1. BaRb₂H₄ (I4̄2d): r2SCAN shifted to the HSE06 gap long-wavelength limit of the optical refractive index n_∞ 1.77, high-frequency dielectric constant 3.15, refractive index n (λ = 589 nm) 1.83, long-wavelength birefringence 0.019, optical birefringence at 589 nm 0.026, Abbe value 18
2. CdZnSeS (P3m1): r2SCAN shifted to the HSE06 gap long-wavelength limit of the optical refractive index n_∞ 2.37, high-frequency dielectric constant 5.61, refractive index n (λ = 589 nm) 2.56, long-wavelength birefringence 0.025, optical birefringence at 589 nm 0.012, energy at which direct absorption first reaches 1 per micrometre 2.28 eV